Computed values

CGeSi<sub>2</sub> [P-4m2, No. 115] was studied in PET-MAD-S 1.6 (machine-learned potential), where its unit cell volume equals 59.85 Å³ and its number of formula units Z equals 1.

Cs3Tl2Cl5 [P4/mmm] was studied in GGA-PBE, where its unit cell volume (10 atoms) equals 339.8 Å³.

Within r2SCAN+rVV10, As<sub>2</sub>F<sub>12</sub>Pd [P-1, No. 2] is found to have a unit cell volume (Z = 1) of 191.0 Å³ and a volume per atom of 12.73 Å³.

Cu<sub>2</sub>Ga<sub>2</sub>S<sub>3</sub>Se [C2, No. 5] was studied in PET-MAD-S 1.6+D3(BJ) (machine-learned potential), where its unit cell volume equals 304.8 Å³ and its number of atoms in the cell equals 16.

Within MACE-MPA-0 (machine-learned potential), Al<sub>2</sub>OY<sub>6</sub> [Fm-3m, No. 225] is found to have a unit cell volume (36 atoms) of 891.3 Å³.

Within r²SCAN, Os<sub>3</sub>Si<sub>2</sub>WZr<sub>3</sub> [P-62m, No. 189] is found to have a unit cell volume (Z = 1) of 150.5 Å³.

LiBiF6 [P42/m] was studied in r²SCAN, where its unit cell volume (16 atoms) equals 260.2 Å³.

Within GFN1-xTB (tight binding), BC8 Si is found to have a unit cell volume (16 atoms) of 323.0 Å³ and a volume per atom of 20.19 Å³.